compound; symmetry; system; measured; functional; result
cubic ceria; -; under an applied pressure of 2 GPa; "CeO2 (Fm-3m) at ambient pressure: density 7132 kg/m³ (296 K); CeO2 (fluorite, Fm-3m) at ambient pressure: a = 5.4 Å (powder, X-ray diffraction)"; PBEsol; "lattice constant a 5.380 Å; density 7.343 g/cm³; mean distance to the nearest neighbour 2.329 Å; shortest distance from Ce to its first shell of neighbours 2.329 Å; longest distance from Ce to its first shell of neighbours 2.329 Å; change in volume -1.002 %"
(110)-oriented ZnInIO6 surface; P4_2nm; against: SiC; -; r2SCAN+rVV10; "surface semilocal ionisation energy 8.52 eV; surface semilocal electron affinity 7.24 eV"
H2Si3O5; I-4; -; -; PBE; "density 1.09 g/cm³; energy above competing phases 28 meV/atom; cohesive energy 5.44 eV/atom"
tetragonal La-1111; -; double counting: following, kelvin: 600; -; PBEsol+DMFT at 600 K; magnetic ions' share of the states at the poorer edge of the gap by DMFT, taken as 0 if there is no gap or a wide band sets it 0.0 %
TiVC2; P4/mmm; -; -; PBEsol; "density 5.494 g/cm³; mean distance to the nearest neighbour 2.094 Å; lattice constant a 2.978 Å; lattice constant c 4.188 Å; mean distance from the V site to its 6 nearest neighbours 2.102 Å"
rock-salt scandium phosphide; -; -; -; r2SCAN; "density of states within about 0.2 eV of the Fermi level 0.104 states/eV per atom; shear modulus (Hill average) 70.08 GPa; Young's modulus (Hill average) 171.2 GPa; elastic constant C11 227.9 GPa; elastic constant C12 39.79 GPa; elastic constant C44 57.47 GPa"
(10-10)-oriented YInF6 surface; P-6; against: GaAs; -; HSE06, with the vacuum from r2SCAN+rVV10; "surface ionisation energy by HSE06 11.07 eV; surface electron affinity by HSE06 3.91 eV"
Hg4O; Pmma; -; -; r2SCAN+rVV10; volume 23.3 Å³ per atom